Formula  Space group  Functional  Result
ZrHfN  P3m1  r2SCAN meta-GGA  interband contribution to ε_2 at 3 eV 11; interband contribution to ε_2 at 5 eV 7.3
Ni3PtGe4  Pm  r2SCAN meta-GGA  per-atom electron population of the occupied Ni(3d) states 8.9; nickel 3d band centre (filled states only, Fermi level at zero) -2.50 eV; per-atom electron population of the occupied Pt(5d) states 8.9; platinum 5d band centre (filled states only, Fermi level at zero) -4.50 eV; per-atom electron population of the occupied Ge(4s) states 1.5; germanium 4s band centre (filled states only, Fermi level at zero) -9.25 eV
MnKI3  P21/c  HSE06 hybrid DFT  theoretical E_g 4.6 eV
NiZr2  Pnma  r2SCAN meta-GGA  V_zz at the Ni nucleus 2.84 ×10²¹ V/m²; asymmetry parameter η of the Ni EFG tensor 0.82; Ni NQCC (absolute value) 11.1 MHz; highest zero-field quadrupole resonance frequency of the Ni nuclei 6.16 MHz